* B-divanadium pentoxide: r²SCAN, of the electrons alone, at long wavelengths optical index n 2.818, Δn 0.844; vs observed: V2O5 (Pmmn): refractive index 2.42
* K3Ta3O6(BO3)2 in P-62m: r²SCAN, of the electrons alone, at long wavelengths optical index n 1.968, Δn 0.055
* magnesium monosulfide in P3m1: r²SCAN, of the electrons alone, at long wavelengths optical index n 1.998, Δn 0.014; vs observed: MgS (B1, Fm-3m): refractive index 2.271 (at 589 nm)
* ZrF4 in C2/c: r²SCAN, of the electrons alone, at long wavelengths optical index n 1.646, Δn 0.056; vs observed: refractive index 1.59 (monoclinic, at 589 nm, single value)
* Li2SbAs in P21/c: r²SCAN, of the electrons alone, at long wavelengths optical index n 3.779, Δn 0.220
* LiBiS2 in Pnma: r²SCAN, of the electrons alone, at long wavelengths optical index n 2.592, Δn 0.568
* ordered K0.5Na0.5BO2 in R3: PBEsol, of the electrons alone, at long wavelengths optical index n 1.567, Δn 0.121
* SiO2 zeolite TON with 3 bridging CF2 groups: PBE-D3 real part of the refractive index 1.484, static dielectric constant ε_s 3.79, density (calc.) 2.10 g/cc
* ZnSeS2 in Ama2: r²SCAN, of the electrons alone optical index n 2.612, Δn 0.473
* PbSnS2 in Pmc2_1: r²SCAN, of the electrons alone, at long wavelengths optical index n 3.305, Δn 0.206